DFT results

Within r2SCAN+rVV10, Cs2PbI2Br2 [I4/mmm] is found to have an energy above hull of 14 meV/atom, a cohesive energy of 3.00 eV/atom, a density of 4.52 g/cm³ and a formation energy with spin-orbit coupling of -1.458 eV/atom.
α-HgS was studied in r2SCAN+rVV10, where its hole mass (in the ab plane) equals 1.4 m_e and its hole mass (along c) equals 3.0 m_e.
orthorhombic TlF [Pbcm] was studied in rev-vdW-DF2, where its energy of formation equals -1.78 eV/atom. As measured, it has a formation enthalpy of -324.7 kJ/mol (298 K).
Within r2SCAN + spin-orbit coupling, holes in Li$_2$La$_2$Si$_3$ [Cmcm] (remark: The undoped crystal's own electrons and holes change the coefficient by 10 μV/K or more up to 10²⁰ per cm³ at 300 K, up to 10²¹ at 600 K and up to 10²¹ at 900 K, and the second set's often at heavier doping and lower temperature too. Those values, of which some even have their sign reversed, hang on the overlap, and on giving electrons and holes the same relaxation time. r2SCAN can close a real gap. HSE06 gives these bands no gap) is found to have a Seebeck coefficient at 300 K (doping 1e+18 per cm³) of -11 μV/K, a Seebeck coefficient at 300 K (doping 1e+19 per cm³) of -10 μV/K, a Seebeck coefficient at 300 K (doping 1e+20 per cm³) of -1 μV/K and a Seebeck coefficient at 300 K (doping 1e+21 per cm³) of 14 μV/K.
Ti$_2$Mo [C2/m] was studied in r2SCAN, where its resistivity times mean free path along worst axis equals 13.3 ×10⁻¹⁶ Ω m².
Ca$_2$Ni$_7$(01$\bar{1}$2) [R$\bar{3}$m] (terminated by CaNi$_2$ over 2 Ni and, on the other side, terminated by Ni over 2 Ni) was studied in r2SCAN, where its mean surface energy equals 1.62 J/m² and its mean tensile surface stress averaged over directions equals 1.7 N/m.
Rb3Ca2PaSe6 [C2/m] was studied in r2SCAN+rVV10, where its mean Bader charge (Rb) equals 0.79 e, its mean Bader charge (Ca) equals 1.50 e, its mean Bader charge (Pa) equals 2.21 e and its mean Bader charge (Se) equals -1.26 e.
CaMnGe [P4/nmm] was studied in r2SCAN, where its shear modulus equals 43.9 GPa, its Young's modulus equals 105 GPa, its Poisson ratio equals 0.19, its density equals 4.34 g/cm³, its hydrostatic bulk modulus equals 56.7 GPa and its universal anisotropy index equals 0.26.